SevenNet-l3i5 (machine-learned potential) predicts that strontium palladium gallium phosphide (SrPd₂GaP) [I4mm, No. 107] has a conventional cell volume (10 atoms) of 191.3 Å³.

PET-OMat-S (machine-learned potential) predicts that MnFeCoSn [F-43m] has a conventional cell volume (16 atoms) of 212.0 Å³ and a volume per atom of 13.25 Å³.

PET-MAD-S 1.6 (machine-learned potential) gives TiMoCAs [P6₃mc, No. 186] a conventional cell volume (Z = 2) of 105.4 Å³.

PBEsol gives potassium calcium indium bromide (KCa₂InBr₆) [R3, No. 146] a conventional cell volume (hexagonal axes) of 1014 Å³, a number of formula units Z of 3 and a volume per atom of 33.80 Å³.